Compound & Symmetry & System & Functional & Calculated band gap [eV] \\
\hline
Li$_2$TaNbO$_4$ & P-6m2 & 1 + 1 superlattice & PBE0-1/3 & 3.52 \\
PbHg$_5$S$_2$Te$_4$ & P3m1 & - & HSE06 & 0.00 \\
CdHg$_2$Zn$_3$S$_6$ & P3m1 & - & PBEsol+U & 0.35 \\
barium bismuth oxyborate & C2/m & - & PBEsol & 3.04 \\